Al2PSb (space group P-4m2)
functional: PBEsol+D3(BJ)
volume of the unit cell (4 atoms): 95.31 Å³

orthorhombic Al6Ti2Mo (space group C222)
functional: DFT (r2SCAN)
volume of the unit cell (Z = 2): 289.4 Å³

LiIrH8 (space group I-4)
functional: r2SCAN+D4
volume of the unit cell: 173.6 Å³
number of atoms in the cell: 20

monoclinic VNbO4 (space group P21/c)
functional: r2SCAN+U
volume of the unit cell (Z = 4): 259.9 Å³
volume per atom: 10.83 Å³

InGa2Al3Se3S3 (space group P31m)
functional: PET-MAD-S 1.6+D3(BJ) (machine-learned potential)
volume of the unit cell: 283.5 Å³
number of atoms in the cell: 12

rhombohedral La2H5 (space group R-3m)
functional: r2SCAN+rVV10
volume of the unit cell (hexagonal axes, Z = 6): 527.1 Å³

rhombohedral TaV2MoC4 (space group R3m)
functional: HISS
volume of the unit cell (hexagonal axes): 228.8 Å³
number of formula units Z: 3
volume per atom: 9.533 Å³

Cs2Co3TiF12 (space group C2/m)
functional: PBE+U
volume of the unit cell: 603.0 Å³
number of formula units Z: 2

rhombohedral AlCdSbTe (space group R3m)
functional: r2SCAN+rVV10
volume of the unit cell (hexagonal axes, Z = 3): 390.5 Å³
volume per atom: 32.54 Å³

tetragonal Pd2ZrHfGe4 (space group P4mm)
functional: DFT (r2SCAN)
volume of the unit cell: 137.3 Å³
number of atoms in the cell: 8
volume per atom: 17.16 Å³

trigonal TlNO2 (space group P3121)
functional: DFT (PBEsol)
volume of the unit cell: 190.6 Å³
number of formula units Z: 3

hexagonal PbSnIr2 (space group P-6m2)
functional: DFT (PBEsol)
volume of the unit cell: 79.85 Å³
number of formula units Z: 1